With r2SCAN with the coupling to phonons, we obtain for Ti2ScN3 (space group P-3m1, no. 164) (spin-orbit: if heavy) a Sommerfeld coefficient γ in r2SCAN, with any correction for spin-orbit coupling of 6.97 mJ/(mol K²). Calculations on Nb2ZrC3 (space group Immm, no. 71) (spin-orbit: if heavy) with r2SCAN with the coupling to phonons yield a Sommerfeld coefficient γ in r2SCAN, with any correction for spin-orbit coupling of 7.46 mJ/(mol K²). Calculations on Zr3RuO (space group Pnma) with r2SCAN with the coupling to phonons yield a Sommerfeld coefficient γ in r2SCAN, with any correction for spin-orbit coupling of 10.77 mJ/(mol K²). Calculations on Tc2Si (space group I4/mmm) with r2SCAN with the coupling to phonons yield a Sommerfeld coefficient γ in r2SCAN, with any correction for spin-orbit coupling of 4.61 mJ/(mol K²). Calculations on B2 AlIr (space group Pm-3m, no. 221) with Eliashberg theory (on r2SCAN's linear response, with PBEsol's spin-orbit correction) yield a Sommerfeld coefficient γ in r2SCAN, with any correction for spin-orbit coupling of 0.95 mJ/(mol K²), a superconducting temperature by anisotropic Eliashberg theory in r2SCAN, with any correction for spin-orbit coupling of 0.0 K, an electron-phonon coupling λ of 0.10, a superconducting temperature by isotropic Eliashberg theory of 0.0 K, a product of λ and the phonons' mean square energy in r2SCAN, with any correction for spin-orbit coupling of 49 meV² and a logarithmic mean energy of the phonons that couple in r2SCAN, with any correction for spin-orbit coupling of 14.9 meV.